{"formula": "NbZrPb2O6", "sg": "P4/mmm", "xc": "GGA-PBEsol", "cell volume [Å³]": 137.0, "number of atoms in the cell": 10}
{"formula": "IrTa4", "sg": "I4/m", "xc": "GGA-PBEsol", "cell volume [Å³]": 168.1, "number of formula units Z": 2}
{"formula": "Ni2PdMn", "sg": "I-4m2", "xc": "MACE-MPA-0 (machine-learned potential)", "remark": "not the ground state", "cell volume (8 atoms) [Å³]": 102.3, "volume per atom [Å³]": 12.78}
{"formula": "Cu4PtPd2", "sg": "R-3m", "xc": "r²SCAN", "cell volume (hexagonal axes, 21 atoms) [Å³]": 277.4, "volume per atom [Å³]": 13.21}
{"formula": "PbTa", "sg": "P4/mmm", "xc": "r²SCAN+rVV10", "cell volume (10 atoms) [Å³]": 236.4, "volume per atom [Å³]": 23.64}
{"formula": "Sn2Li2TeSe2", "sg": "R-3m", "xc": "r²SCAN+rVV10", "cell volume (hexagonal axes) [Å³]": 521.0, "number of atoms in the cell": 21}
{"formula": "LiMg2", "sg": "C2/c", "xc": "GGA-PBEsol", "cell volume (Z = 4) [Å³]": 254.8, "volume per atom [Å³]": 21.24}
{"formula": "NaRaSc(BO3)2", "sg": "R-3", "xc": "r²SCAN", "cell volume (hexagonal axes, 66 atoms) [Å³]": 865.3, "volume per atom [Å³]": 13.11}
{"formula": "Ti3Hf", "sg": "Pm-3m", "xc": "GGA-PBE", "cell volume [Å³]": 74.80, "number of formula units Z": 1}
{"formula": "tetragonal YOCl", "sg": "P4/nmm", "xc": "GGA-PBEsol", "cell volume (Z = 2) [Å³]": 97.80}
{"formula": "Sn2Zr3S8", "sg": "C2/m", "xc": "r²SCAN", "cell volume [Å³]": 647.7, "number of atoms in the cell": 26}
{"formula": "Zr3Ac2O9", "sg": "P-3c1", "xc": "r²SCAN", "cell volume (Z = 2) [Å³]": 424.2}